{"compound": "monoclinic Bi₁₄O₂₀(SO₄)", "space_group": "Cm, #8", "method": "r²SCAN", "energy above the convex hull [meV atom⁻¹]": 0.0, "cohesive energy [eV per atom]": 3.98, "ρ_calc [g/cm3]": 8.47, "formation energy E_f calculated with spin–orbit coupling (SOC) [eV per atom]": -1.180}
{"compound": "monoclinic KCrP₂SeS₆", "space_group": "C2, #5", "method": "r2SCAN+rVV10", "energy above the convex hull [meV atom⁻¹]": 1, "cohesive energy [eV per atom]": 3.68, "ρ_calc [g/cm3]": 2.69}
{"compound": "monoclinic alumina (Al₂O₃)", "space_group": "C2/c, #15", "observed": "Al2O3 (phase not stated): cohesive energy = 728.32 kcal/mol (0 K), density = 3.986 g/cm³ (ceramic, submicron grains)", "method": "r²SCAN", "energy above the convex hull [meV atom⁻¹]": 44, "cohesive energy [eV per atom]": 6.41, "ρ_calc [g/cm3]": 3.68}
{"compound": "triclinic Na₂Cu₃Ge₄O₁₂", "space_group": "P1̄, #2", "method": "r2SCAN+U", "energy above the convex hull [meV atom⁻¹]": 20, "ρ_calc [g/cm3]": 4.67}
{"compound": "Mn2V3O8", "space_group": "C2/m", "method": "r2SCAN+U", "energy above the convex hull [meV atom⁻¹]": 27, "ρ_calc [g/cm3]": 4.55}
{"compound": "monoclinic CsY(CO₃)₂", "space_group": "C2/c, #15", "method": "r²SCAN", "energy above the convex hull [meV atom⁻¹]": 12, "cohesive energy [eV per atom]": 6.01, "ρ_calc [g/cm3]": 3.99}
{"compound": "triclinic AgMg(CO₃)₂", "space_group": "P1̄, #2", "method": "r²SCAN", "energy above the convex hull [meV atom⁻¹]": 7, "cohesive energy [eV per atom]": 5.24, "ρ_calc [g/cm3]": 4.04}
{"compound": "monoclinic C₁₈H₆F₆N₂O₄", "space_group": "P2₁/c, #14", "method": "r2SCAN+rVV10", "energy above the convex hull [meV atom⁻¹]": 259, "cohesive energy [eV per atom]": 5.52, "ρ_calc [g/cm3]": 1.92}